r²SCAN run on Ti2NbPd8 (C2/m, No. 12) finished: bare conduction-electron plasma energy Ep = 2.94 eV, unscreened plasma energy (minimum over polarisation directions) = 2.34 eV, energy of the lowest plasmon mode = 9.78 eV, fraction of incident sunlight absorbed by an opaque specimen = 42 %, visible light transmittance of a 10 nm film = 15 %, bandwidth of hyperbolic dispersion = 0.00 eV
r2SCAN+rVV10 run on Sr6AsP3 (P21/c) finished: V/N = 34 Å3/atom